Calculated properties

GaNi3 in No. 194
functional: r²SCAN
states at the Fermi level per eV per atom of its element (Ni 3d): 0.80
states at the Fermi level per eV per atom of its element (Ga 4s): 0.035
states at the Fermi level per eV per atom of its element (Ga 4p): 0.16

AuCu2Y4Sb8 in No. 121
functional: r²SCAN
states at the Fermi level per eV per atom of its element (Y 4d): 0.24
states at the Fermi level per eV per atom of its element (Cu 3d): 0.089
states at the Fermi level per eV per atom of its element (Au 5d): 0.080
states at the Fermi level per eV per atom of its element (Sb 5s): 0.026
states at the Fermi level per eV per atom of its element (Sb 5p): 0.33

Al14GaZn in No. 38
functional: r²SCAN
states at the Fermi level per eV per atom of its element (Zn 3d): 0.018
states at the Fermi level per eV per atom of its element (Ga 4s): 0.10
states at the Fermi level per eV per atom of its element (Ga 4p): 0.26
states at the Fermi level per eV per atom of its element (Al 3p): 0.25

Zn2AuCa2 in No. 12
functional: r²SCAN
states at the Fermi level per eV per atom of its element (Ca 3d): 0.58
states at the Fermi level per eV per atom of its element (Au 5d): 0.046
states at the Fermi level per eV per atom of its element (Zn 3d): 0.005